DFT results

r2SCAN+rVV10 and r2SCAN predicts that La3Au3Bi4 (I-43d) has a Frohlich constant for electrons of 0.081, a polaron binding energy for electrons of 1.0 meV, a polaronic electron mass of 0.19 m_e, a dimensionless Fröhlich hole–phonon coupling constant of 0.171, a binding energy of the hole polaron of 2.2 meV and a m* (hole polaron) of 1.1 m_e.